Compound; Symmetry; Functional; Result
Cr5Te4Se4; C2/m, #12; r2SCAN meta-GGA; "number of electrons in occupied 3d states per Cr atom 4.8; Cr 3d-band center vs. E_F (occupied states) -2.01 eV; number of electrons in occupied 5s states per Te atom 1.8; Te 5s-band center vs. E_F (occupied states) -11.04 eV; number of electrons in occupied 5p states per Te atom 4.3; Te 5p-band center vs. E_F (occupied states) -2.59 eV"
C12H14B2F8N2; P21/c, #14; r²SCAN+rVV10; "number of electrons in occupied 2p states per C atom 2.9; occupied C 2p band centre relative to the VBM -4.26 eV; number of electrons in occupied 1s states per H atom 0.7; occupied H 1s band centre relative to the VBM -5.05 eV; number of electrons in occupied 2p states per B atom 0.8; occupied B 2p band centre relative to the VBM -5.28 eV"
Fr2TeBr4Cl2; I4/mmm, #139; r²SCAN+rVV10; "number of electrons in occupied 5s states per Te atom 2.0; occupied Te 5s band centre relative to the VBM -10.82 eV; number of electrons in occupied 5p states per Te atom 2.8; number of electrons in occupied 4p states per Br atom 5.4; occupied Br 4p band centre relative to the VBM -1.66 eV; number of electrons in occupied 3p states per Cl atom 5.5"
AcIn2TlI6; R3, #146; r²SCAN+rVV10; "number of electrons in occupied 6s states per Tl atom 2.0; occupied Tl 6s band centre relative to the VBM -4.57 eV; number of electrons in occupied 6p states per Tl atom 0.9; number of electrons in occupied 5s states per In atom 2.0; occupied In 5s band centre relative to the VBM -2.72 eV; number of electrons in occupied 5p states per In atom 0.9"
Ga2RbCsI8; R-3, #148; r²SCAN+rVV10; "number of electrons in occupied 5p states per Cs atom 6.0; occupied Cs 5p band centre relative to the VBM -7.17 eV; number of electrons in occupied 4p states per Rb atom 6.0; occupied Rb 4p band centre relative to the VBM -9.92 eV; number of electrons in occupied 4s states per Ga atom 1.1; occupied Ga 4s band centre relative to the VBM -6.60 eV"
Cs3Ce2YSe6; C2/m; r²SCAN+rVV10; "number of electrons in occupied 4p states per Se atom 4.9; occupied Se 4p band centre relative to the VBM -2.64 eV"
AlLa2Ca; P4/mmm, #123; r2SCAN meta-GGA; "number of electrons in occupied 5d states per La atom 2.4; La 5d-band center vs. E_F (occupied states) -1.18 eV; number of electrons in occupied 4f states per La atom 0.1; La 4f-band center vs. E_F (occupied states) -0.82 eV; number of electrons in occupied 3p states per Al atom 1.9; Al 3p-band center vs. E_F (occupied states) -1.46 eV"
Pb2InNpBr8; P2/m; r²SCAN+U; "number of electrons in occupied 6s states per Pb atom 2.0; occupied Pb 6s band centre relative to the VBM -7.52 eV; number of electrons in occupied 6p states per Pb atom 1.3; number of electrons in occupied 5s states per In atom 1.9; occupied In 5s band centre relative to the VBM -2.29 eV; number of electrons in occupied 5p states per In atom 0.8"
IrRhMgO6; P-31c, #163; r2SCAN meta-GGA; "number of electrons in occupied 4d states per Rh atom 6.9; Rh 4d-band center vs. E_F (occupied states) -3.39 eV; number of electrons in occupied 5d states per Ir atom 6.2; Ir 5d-band center vs. E_F (occupied states) -4.80 eV; number of electrons in occupied 2p states per O atom 4.9; O 2p-band center vs. E_F (occupied states) -3.92 eV"
indium sesquiselenide (In2Se3); Imm2, #44; r²SCAN+rVV10; "number of electrons in occupied 5s states per In atom 1.0; occupied In 5s band centre relative to the VBM -6.36 eV; number of electrons in occupied 5p states per In atom 1.6; number of electrons in occupied 4p states per Se atom 4.5; occupied Se 4p band centre relative to the VBM -2.71 eV"
Nb3Ti3GeSi2; P-62m, #189; r2SCAN meta-GGA; "number of electrons in occupied 3d states per Ti atom 2.9; Ti 3d-band center vs. E_F (occupied states) -2.10 eV; number of electrons in occupied 4d states per Nb atom 4.4; Nb 4d-band center vs. E_F (occupied states) -2.34 eV; number of electrons in occupied 4s states per Ge atom 1.3; Ge 4s-band center vs. E_F (occupied states) -9.72 eV"
YbPbBr4; P2/m, #10; r²SCAN+rVV10; "number of electrons in occupied 4f states per Yb atom 13.9; occupied Yb 4f band centre relative to the VBM -0.08 eV; number of electrons in occupied 4p states per Br atom 5.3; occupied Br 4p band centre relative to the VBM -5.07 eV"
InPdLa; P-62m, #189; r2SCAN meta-GGA; "number of electrons in occupied 5s states per In atom 1.2; In 5s-band center vs. E_F (occupied states) -5.49 eV; number of electrons in occupied 5p states per In atom 2.0; In 5p-band center vs. E_F (occupied states) -2.05 eV"
YCoP; P63/mmc; r2SCAN meta-GGA; "number of electrons in occupied 4d states per Y atom 2.1; Y 4d-band center vs. E_F (occupied states) -2.73 eV; number of electrons in occupied 3d states per Co atom 8.0; Co 3d-band center vs. E_F (occupied states) -1.67 eV; number of electrons in occupied 3p states per P atom 3.9; P 3p-band center vs. E_F (occupied states) -4.09 eV"
Cr3GeN; P-4m2, #115; r2SCAN meta-GGA; "number of electrons in occupied 3d states per Cr atom 4.9; Cr 3d-band center vs. E_F (occupied states) -2.59 eV; number of electrons in occupied 4s states per Ge atom 1.4; Ge 4s-band center vs. E_F (occupied states) -9.60 eV; number of electrons in occupied 4p states per Ge atom 3.2; Ge 4p-band center vs. E_F (occupied states) -3.74 eV"
NiMo3; Cmmm, #65; r2SCAN meta-GGA; "number of electrons in occupied 4d states per Mo atom 5.2; Mo 4d-band center vs. E_F (occupied states) -3.00 eV; number of electrons in occupied 3d states per Ni atom 8.8; Ni 3d-band center vs. E_F (occupied states) -2.23 eV"